Computed values

Y₃Au₃Sb₄ (yttrium gold antimonide) (I4̄3d, no. 220), antisite Y on the Au sublattice (YAu), in the growth that favours it most by r²SCAN with HSE06 band edges → formation energy with Fermi level at valence band top (charge +2) 3.93 eV, formation energy with Fermi level at valence band top (charge +1) 4.36 eV, formation energy with Fermi level at valence band top (charge 0) 5.26 eV, formation energy with Fermi level at valence band top (charge -1) 6.42 eV, formation energy with Fermi level at valence band top (charge -2) 7.67 eV
RbLiMoO4 (P63) by PET-OMat-S (machine-learned potential) (remark: without LO-TO splitting) → top optical phonon 868 cm⁻¹
Nb-Co compound Nb₈Co (I4/mmm, no. 139), (100) surface plane, 14.4 Å film by HISS (remark: doubtful) → work function 3.7 eV
Ba₂CuZnMn₂F₁₄ (C2/c, no. 15) by r²SCAN+U → magnetisation 0.31 T
K₂NaTlCl₆ (potassium sodium thallium chloride) (P2₁/c, no. 14) by r²SCAN+rVV10 → volume 27 Å³ per atom
Co₈O₂(TeO₆)(AsO₄)₂ (P2₁/c, no. 14) by r²SCAN+U shifted to the HSE06 gap → calculated onset above band gap 0.77 eV, onset of direct absorption at 10 per μm 4.40 eV, direct absorption at 589 nm 0.00 per μm, efficiency of an ideal solar cell 0.5 μm thick by direct absorption 3.4 %
ScTa5 (Cmmm) by DFT (r2SCAN) → density of states within about 0.2 eV of the Fermi level 1.369 states/eV per atom
SrNbNO₂ (I4cm, no. 108), -0.5% uniaxial strain along [110] by hybrid DFT (HSE06) → lowest optical phonon at the zone centre (negative if imaginary) 58.93 cm⁻¹
Cs₂S₂ (dicesium disulfide) (Immm, no. 71) by r²SCAN+rVV10 and r²SCAN → electron Frohlich coupling 2.91, electron polaron binding 61 meV, electron polaron mass 1.2 m_e, hole Frohlich coupling 4.51, hole polaron binding 98 meV, hole polaron mass 4.9 m_e
La₃BiO₇ (lanthanum bismuth oxide) (Cmcm, no. 63), mobile holes (h⁺) by r²SCAN+SOC → highest power factor over relaxation time (300 K) 8.6 ×10¹⁰ W/(m K² s), highest power factor over relaxation time (600 K) 16 ×10¹⁰ W/(m K² s), highest power factor over relaxation time (900 K) 19 ×10¹⁰ W/(m K² s)
Ce₂N₂Te (I4/mmm, no. 139) by r²SCAN shifted to the HSE06 gap → calculated onset above band gap 0.09 eV, onset of direct absorption at 10 per μm 1.72 eV, direct absorption at 589 nm 25 per μm, efficiency of an ideal solar cell 0.5 μm thick by direct absorption 29.8 %
Nb-Mo-Pt compound NbMo₂Pt (P4₂/mmc, no. 131) by MACE-MPA-0 (machine-learned potential) → bulk modulus 228 GPa
Co-Ru-Al compound CoRuAl (I4mm, no. 107) by BEEF-vdW → calculated band gap 0.0 eV
PdTiO₄ (palladium titanium oxide) (I4₁md, no. 109) by DFT (r2SCAN) → gap slope with pressure 10.5 meV/GPa, calculated gap slope with log volume -2.39 eV, calculated least direct gap slope with log volume -2.35 eV, hydrostatic bulk modulus 227 GPa
KYS₂(0001)/silicon(110) heterojunction, lattice match 2 by r²SCAN+rVV10 with HSE06 band edges → valence offset (film less substrate) 0.0834 eV, conduction offset (film less substrate) 2.22 eV
C₃₄H₂₈Cl₄Cu₂N₂O₈ (P1̄, no. 2) by hybrid DFT (HSE06) → calculated least direct gap 4.01 eV
C₁₁H₁₃F₃O₇ (P2₁, no. 4) by r²SCAN+rVV10 → electrons per atom (filled shells, F 2p) 5.3, band centre from the valence band top (filled shells, F 2p) -4.90 eV
Ca2CdAs2 (Cmc21), holes by r²SCAN+SOC → highest power factor over relaxation time (300 K) 5.0 ×10¹⁰ W/(m K² s), highest power factor over relaxation time (600 K) 17 ×10¹⁰ W/(m K² s), highest power factor over relaxation time (900 K) 31 ×10¹⁰ W/(m K² s)
Sr₂ZnRuO₆ (strontium zinc ruthenium oxide) (C2/m, no. 12), (311̄) surface plane, outermost layer O, subsurface O by DFT (r2SCAN) → surface energy 0.9 J/m²
K₂PdC₂ (potassium palladium carbide) (P3̄m1, no. 164) by r²SCAN shifted to the HSE06 gap → refractive index at 589 nm (across c) 2.07, refractive index at 589 nm (along c) 3.47
CaLa2Ga6 (P6/mmm) by DFT (r2SCAN) → mean Bader basin volume (Ca) 15.3 Å³, mean Bader basin volume (La) 24.3 Å³, mean Bader basin volume (Ga) 24.8 Å³
Sc5RhAu4 (P4/mmm) by rMS-RPBEl → density of states within about 0.4 eV of the Fermi level 0.652 states/eV per atom
Fe-Mn compound FeMn₄ (I4/m, no. 87), at 8 GPa by hybrid DFT (HSE06) (remark: doubtful: the run may have ended in a false, metastable or unconverged electronic or spin state) → calculated band gap 0.0 eV
Pd-Pt-Au compound Pd₃PtAu₄ (I4/mmm, no. 139) by DFT (r2SCAN) → unscreened plasma energy of free electrons 6.35 eV, least unscreened plasma energy over polarisations 5.98 eV, plasmonic quality −ε1/ε2 at 633 nm 0.53, sunlight absorbed by an opaque piece 33 %, daylight through a 10 nm film 29 %, width of hyperbolic range 0.00 eV